* AuCu3 (space group R-3m): PET-OMat-S (machine-learned potential) cell volume (hexagonal axes) 164.5 Å³, number of atoms in the cell 12
* GeSi6C (space group No. 156): HSE12s cell volume (8 atoms) 142.1 Å³
* LaMnAg2 (space group P4/mmm): DFT-PBEsol cell volume (Z = 1) 81.07 Å³, volume per atom 20.27 Å³
* CaRh2Sn (space group No. 225): DFT-PBE cell volume 286.7 Å³, number of atoms in the cell 16, volume per atom 17.92 Å³
* In3GaO6 (space group No. 146): DFT-PBEsol cell volume (hexagonal axes) 358.3 Å³, number of formula units Z 3, volume per atom 11.94 Å³
* KSiH3 (space group P21/m): DFT-PBEsol cell volume 151.9 Å³, number of atoms in the cell 10
* SnPb3Se3Te (space group No. 160): GFN1-xTB (tight binding) cell volume (hexagonal axes) 706.0 Å³, number of formula units Z 3, volume per atom 29.42 Å³
* LaBeB3O7 (space group No. 7): DFT-r2SCAN cell volume (24 atoms) 203.5 Å³
* Cu4BeZnGe2Se6Te2 (space group Pm): BEEF-vdW cell volume (16 atoms) 378.6 Å³
* orthorhombic LaInO3: r2SCAN+D3 cell volume 279.0 Å³, number of formula units Z 4
* C19H12ClN5O2S (space group P-1): r2SCAN+rVV10 cell volume (80 atoms) 832.8 Å³
* UN (space group Fm-3m): rev-vdW-DF2 cell volume (Z = 4) 113.9 Å³
* Mg2TaPt3 (space group No. 123): DFT-r2SCAN cell volume (Z = 1) 94.38 Å³
* CaAg4O3 (space group No. 2): DFT-r2SCAN cell volume 1358 Å³, number of atoms in the cell 80
* SiC (space group No. 187): MACE-MPA-0+D3(BJ) (machine-learned potential) cell volume 42.46 Å³, number of formula units Z 2, volume per atom 10.62 Å³
* Cu2GeTe2Se (space group No. 44): r2SCAN+rVV10 cell volume (Z = 2) 295.6 Å³, volume per atom 24.63 Å³
* TiVN2 (space group C2/m): DFT-PBEsol cell volume 70.79 Å³, number of atoms in the cell 8
* Pb3MgSe4 (space group No. 123): HISS cell volume 218.7 Å³, number of formula units Z 1, volume per atom 27.34 Å³
* Ni9ZnP2 (space group No. 123): DFT-r2SCAN cell volume (12 atoms) 126.2 Å³
* Y6AlGaCN (space group F-43m): MACE-MPA-0 (machine-learned potential) cell volume (Z = 4) 893.2 Å³
* ScClI2 (space group C2/m): PET-OMat-S+D3(BJ) (machine-learned potential) cell volume (Z = 4) 556.3 Å³
* NpHBr2 (space group P63/mmc): r2SCAN+rVV10 cell volume (Z = 2) 189.8 Å³
* Li2AgAuAs4 (space group No. 1): PET-MAD-S 1.6 (machine-learned potential) cell volume (Z = 1) 165.3 Å³
* IrPt2Ga8 (space group No. 12): DFT-r2SCAN cell volume 359.5 Å³, number of formula units Z 2